PBEsol predicts that HfZr2N3 (space group P-6m2) has a conventional cell volume (Z = 2) of 139.6 Å³.